Crystal & Space group & Method & Maximum phonon frequency at Γ (simulation cell) [cm-1] & Mixing enthalpy with respect to C2/m Cr3W2 and C2/m Nb3W2 [meV per atom] \\
\hline
W2CrNb2 & C2/m, #12 & MACE-MPA-0 (machine-learned potential) & 245.6 & 8.034 \\